Formula, Space group, System, Functional, Result
MgTiMo(PO4)3, R3c, -, r2SCAN+U, Vzz(P) 2.27 ×10²¹ V/m²; quadrupole asymmetry parameter for phosphorus 0.85
MgNiVO(PO4)2, "Pnma, No. 62", -, r2SCAN+U, per-atom electron population of the occupied O(2p) states 5.1; VBM-referenced center of mass of the occupied O 2p partial DOS -4.08 eV
AgNi6S8, R-3, -, r2SCAN + spin-orbit coupling, spin magnetisation 0.12 T
SnSe, "R3m, No. 160", -, r2SCAN+rVV10, total DOS at the Fermi energy calculated with SOC 0.00 per eV per atom
Sr2PdZn, "R3m, No. 160", "neutral Sr vacancy defect (VSr), strontium-rich environment", r2SCAN+rVV10, ΔEf 2.1 eV
Ni7InGe2, "I4/mmm, No. 139", -, DFT-r2SCAN, per-atom electron population of the occupied Ge(4s) states 1.5; occupied Ge 4s band center relative to the Fermi level -9.88 eV; per-atom electron population of the occupied Ge(4p) states 3.2; occupied Ge 4p band center relative to the Fermi level -4.27 eV
Fe2Co2Ge, R-3m, (10-11) surface, DFT-r2SCAN, work function 4.5 eV
Sr3Ta2TiO9, "P-3m1, No. 164", -1.6% uniaxial deformation along [11-20], r2SCAN+D3(BJ), V/N 13 Å³/atom